{"compound": "niobium vanadium tin sulfide NbV2Sn2S10", "space_group": "P-3m1, #164", "system": "Sb_{Sn}, 1 in 6", "method": "PBEsol+DMFT", "largest local d moment surviving at long times in the paramagnet [Bohr magnetons]": 0.989, "largest unscreened (instantaneous) d-shell local moment [Bohr magnetons]": 1.962}
{"compound": "intermetallic Mn3Ir", "space_group": "I4/mmm, #139", "system": "-1.2% biaxial strain in the (001) plane", "method": "PBEsol+DMFT", "largest local d moment surviving at long times in the paramagnet [Bohr magnetons]": 0.932, "largest unscreened (instantaneous) d-shell local moment [Bohr magnetons]": 2.243, "quasiparticle mass enhancement 1/Z": 2.128}
{"compound": "vanadium platinum sulfide VPtS4", "space_group": "C2/m, #12", "system": "neutral Va_{S} (next to 2 Pt and 1 V), 36-atom cell", "method": "PBEsol+DMFT", "largest local d moment surviving at long times in the paramagnet [Bohr magnetons]": 1.007, "largest unscreened (instantaneous) d-shell local moment [Bohr magnetons]": 2.014}
{"compound": "cubic perovskite TlMnCl3", "space_group": "Pm-3m", "system": "I substituting for Cl, 1 in 18", "method": "PBEsol+DMFT", "largest local d moment surviving at long times in the paramagnet [Bohr magnetons]": 4.861, "largest unscreened (instantaneous) d-shell local moment [Bohr magnetons]": 4.875}
{"compound": "lead vanadium oxide Pb2V3O8", "space_group": "C2/m, #12", "system": "on the lattice of Pb2Ti3O8", "method": "PBEsol+DMFT", "largest local d moment surviving at long times in the paramagnet [Bohr magnetons]": 0.988, "largest unscreened (instantaneous) d-shell local moment [Bohr magnetons]": 1.569}
{"compound": "tantalum tungsten vanadium sulfide TaWV2S8", "space_group": "P-6m2, #187", "system": "neutral S_{V}, 36-atom cell", "method": "PBEsol+DMFT", "largest local d moment surviving at long times in the paramagnet [Bohr magnetons]": 0.585, "largest unscreened (instantaneous) d-shell local moment [Bohr magnetons]": 1.868}
{"compound": "NiCuC4N4", "system": "neutral C-on-N antisite in a sheet, 20-atom cell", "method": "PBEsol+DMFT", "largest local d moment surviving at long times in the paramagnet [Bohr magnetons]": 0.636, "largest unscreened (instantaneous) d-shell local moment [Bohr magnetons]": 0.836}
{"compound": "intermetallic Ta3Pd", "space_group": "Cmmm, #65", "method": "PBEsol+DMFT", "largest local d moment surviving at long times in the paramagnet [Bohr magnetons]": 0.000, "largest unscreened (instantaneous) d-shell local moment [Bohr magnetons]": 0.796, "quasiparticle mass enhancement 1/Z": 1.004}
{"compound": "calcium iron silver silicide CaFeAgSi2", "space_group": "I-4m2, #119", "method": "PBEsol+DMFT", "remark": "not the ground state", "largest local d moment surviving at long times in the paramagnet [Bohr magnetons]": 1.358, "largest unscreened (instantaneous) d-shell local moment [Bohr magnetons]": 2.082, "quasiparticle mass enhancement 1/Z": 2.634}
{"compound": "strontium palladium oxide SrPdO3", "space_group": "P6322, #182", "method": "PBEsol+DMFT", "largest local d moment surviving at long times in the paramagnet [Bohr magnetons]": 0.038, "largest unscreened (instantaneous) d-shell local moment [Bohr magnetons]": 1.107}